At the DFT-r2SCAN level, sodium hexafluoroyttrate (Fm-3m, no. 225) shows a unit cell volume of 635.3 Å³, a number of formula units Z of 4 and a volume per atom of 15.88 Å³. At the PET-MAD-S 1.6 (machine-learned potential) level, TiVGe2Si2 (F222) shows a conventional cell volume (Z = 4) of 338.2 Å³. According to DFT-r2SCAN, Hf3CoGe2 (Pnma) has a unit cell volume (Z = 4) of 424.4 Å³. At the DFT-PBEsol level, rock-salt HgS (Fm-3m) shows a unit cell volume of 163.5 Å³ and a number of formula units Z of 4. According to DFT-r2SCAN, Y2AcS4 (Cmcm, no. 63) has a unit cell volume (Z = 4) of 694.1 Å³ and a volume per atom of 24.79 Å³. According to SevenNet-0 (machine-learned potential), copper aluminum ditelluride (Fdd2, no. 43) has a unit cell volume of 894.6 Å³ and a number of formula units Z of 8. At the MS2 level, HfZr2SiO8 (C2/m, no. 12) shows a cell volume of 272.2 Å³ and a number of formula units Z of 2. According to MACE-MPA-0 (machine-learned potential), Ba6In2ON (Fm-3m, no. 225) has a volume of the unit cell (40 atoms) of 1393 Å³. According to DFT-PBEsol, perovskite Ti3AlC has a unit cell volume of 71.02 Å³ and a number of atoms in the cell of 5. At the DFT-PBE level, BaAuP (P63/mmc, no. 194) shows a cell volume (Z = 2) of 156.9 Å³. According to DFT-r2SCAN, Ba4Al6O12Se (I-43m, no. 217) has a unit-cell volume of 869.6 Å³ and a number of atoms in the cell of 46. At the PET-OMat-S (machine-learned potential) level, rhombohedral BiAlO3 (R3c, no. 161) shows a volume of the conventional unit cell (hexagonal axes, Z = 6) of 341.7 Å³. According to DFT-PBEsol, Mg6SnO7 (R-3m, no. 166) has a volume of the unit cell (hexagonal axes) of 427.8 Å³ and a number of formula units Z of 3. At the DFT-PBEsol level, Al2In6Sb7As (Cm, no. 8) shows a unit cell volume (32 atoms) of 1034 Å³. According to DFT-PBEsol, silver oxide (Fm-3m, no. 225) has a cell volume (12 atoms) of 180.9 Å³. At the PET-OMat-S (machine-learned potential) level, tin dioxide (P6222, no. 180) shows a cell volume of 208.3 Å³ and a number of atoms in the cell of 9. At the PW91 level, In2SbAlN4 (I-4) shows a volume of the unit cell of 251.0 Å³ and a number of formula units Z of 2. At the SG4 level, Zn2AlIn3Si2N8 (C2) shows a cell volume V of 384.6 Å³ and a number of atoms in the cell of 32. At the rev-vdW-DF2 level, V2Sn3S6Se4 (P3m1, no. 156) shows a unit-cell volume of 330.8 Å³ and a number of atoms in the cell of 15. At the PET-MAD-S 1.6 (machine-learned potential) level, Ba2Mn2Rh2As3P (C2, no. 5) shows a volume of the conventional unit cell of 412.3 Å³ and a number of atoms in the cell of 20. At the r2SCAN+rVV10 level, Bi2NbSbO8 (C2) shows a conventional cell volume (Z = 2) of 315.4 Å³ and a volume per atom of 13.14 Å³. At the r2SCAN+rVV10 level, Ba4P2Te (I-42d, no. 122) shows a conventional cell volume (28 atoms) of 990.6 Å³ and a volume per atom of 35.38 Å³. According to BLYP, ordered Si0.375Ge0.625 (Cm, no. 8) has a cell volume V of 384.5 Å³, a number of atoms in the cell of 16 and a volume per atom of 24.03 Å³. At the r2SCAN+SOC level, RbYbBr3 (Pm-3m, no. 221) shows a unit-cell volume of 176.8 Å³ and a number of atoms in the cell of 5. At the DFT-r2SCAN level, Na2BeGeSb2 (P3m1, no. 156) shows a cell volume V (6 atoms) of 154.9 Å³ and a volume per atom of 25.82 Å³. According to PBEsol0, Ba4N2FI (R-3m, no. 166) has a volume of the unit cell (hexagonal axes) of 627.2 Å³ and a number of atoms in the cell of 24. At the PET-OMat-S (machine-learned potential) level, CdB2CGe (Pmn21, no. 31) shows a unit cell volume (10 atoms) of 141.8 Å³. At the rev-vdW-DF2 level, boron monoselenide (R-3m, no. 166) (remark: doubtful: the cell may not be fully relaxed) shows a unit-cell volume (hexagonal axes) of 195.9 Å³, a number of atoms in the cell of 12 and a volume per atom of 16.33 Å³. At the DFT-PBEsol level, C54 TiGe2 (Fddd) shows a cell volume of 372.1 Å³, a number of atoms in the cell of 24 and a volume per atom of 15.51 Å³. According to DFT-PBE, Sc4InGa (P-6m2, no. 187) has a unit cell volume of 131.4 Å³, a number of formula units Z of 1 and a volume per atom of 21.89 Å³. According to DFT-r2SCAN, UGe3 (Pm-3m) has a cell volume V of 73.20 Å³ and a number of formula units Z of 1. According to PBE+U, Na3MgCo2F9 (P4/mmm, no. 123) has a unit cell volume (15 atoms) of 193.7 Å³.